Calculated properties

1. Ni₄V₂O₉ (space group P3̄c1), double counting: following, bands: r2scan, kelvin: 600, wavelength: 633: r²SCAN+DMFT at 600 K with no U on the anions gap of the paramagnet in DMFT's optics 2.0 eV, reflectance at 633 nm by DMFT 23 %, absorption coefficient at 633 nm by DMFT 0.0 per μm, photon energy at which an insulator's absorption reaches 5 per μm by DMFT 2.1 eV, solar absorptance of a 200 nm film by DMFT 32 %